Calculations on a-Ni54Pt28Al18 with r2SCAN (remark: a learned potential made the glass; some cells are partly ordered; this method failed its lab check) yield a total thermal conductivity at 300 K of 8.43 W/(m K), an electronic thermal conductivity at 300 K of 7.93 W/(m K) and a vibrational thermal conductivity at 300 K of 0.50 W/(m K).
With r2SCAN, we obtain for a-W0.7C0.3 (remark: a learned potential made the glass; this method failed its lab check) a total thermal conductivity at 300 K of 5.16 W/(m K), an electronic thermal conductivity at 300 K of 4.62 W/(m K) and a vibrational thermal conductivity at 300 K of 0.54 W/(m K).
With r2SCAN, we obtain for melt-quenched amorphous Zr50N35Ta10Si5 (remark: a learned potential made the glass; this method failed its lab check) a total thermal conductivity at 300 K of 3.21 W/(m K), an electronic thermal conductivity at 300 K of 2.68 W/(m K) and a vibrational thermal conductivity at 300 K of 0.54 W/(m K).
Calculations on a-W61Ni39 with r2SCAN (remark: a learned potential made the glass; some cells are partly ordered; this method failed its lab check) yield a total thermal conductivity at 300 K of 5.91 W/(m K), an electronic thermal conductivity at 300 K of 5.36 W/(m K) and a vibrational thermal conductivity at 300 K of 0.55 W/(m K).